Calculated properties

When the (01-12) surface of CoNiSi4 (R-3m) (no spin) is calculated with r2SCAN, the surface energy σ is 1.46 J m-2.
When Sn substituting for Si in Pt3Si (Pnma) (1 in 8) is calculated with r2SCAN, the ΔE_sub is 1.44 eV.
When RbAlSbH (P6_3mc) is calculated with PBEsol, the m_h* (harmonic average over directions) is 0.261 m_0, the isotropic shear modulus μ (Hill approximation) is 17.90 GPa, the isotropic Young's modulus in the Voigt–Reuss–Hill (VRH) scheme is 44.24 GPa, the elastic constant C11 is 62.66 GPa and the elastic constant C12 is 24.15 GPa.
We ran PBEsol on SrZnO2 (R-3m) and found that its elastic constant C13 is 51.03 GPa, its elastic constant C33 is 189.4 GPa, its elastic constant C44 is 4.20 GPa and its ν_H is 0.395.
When Ta3RhIr2 (P4/mmm) is calculated with r2SCAN, the formation energy per atom is -0.60 eV atom⁻¹.
We ran r2SCAN on LaNi2Cu9 (I4_1/amd) and found that its magnitude of C_Q(Ni) is 7.67 MHz and its highest pure quadrupole resonance frequency of nickel is 4.21 MHz.
When CuAu3Al (C2/m) is calculated with r2SCAN, the zz component of the Cu electric-field-gradient tensor in its principal axis system is -1.70 ×10²¹ V/m², the asymmetry parameter of the electric field gradient at Cu is 0.19, the magnitude of C_Q(Cu) is 9.07 MHz, the highest pure quadrupole resonance frequency of copper is 4.56 MHz, the zz component of the Al electric-field-gradient tensor in its principal axis system is 2.12 ×10²¹ V/m² and the asymmetry parameter of the electric field gradient at Al is 0.31.
We ran r2SCAN+U on MgNi4O8 (R-3m) and found that its nearest-neighbour Ni–O distance is 1.87 angstrom and its nearest-neighbour Mg–O distance is 2.08 angstrom.